Computed values

With HSE06 hybrid DFT, we obtain for the copper manganese zirconium sulfide Cu₂MnZrS₄ (space group Fmm2, No. 42) a magnetic moment of 0.00 μB per formula unit. Calculations on Cu₂TeS (space group Pca2₁, No. 29) with r2SCAN meta-GGA yield a magnetic moment of 0.00 μB per formula unit.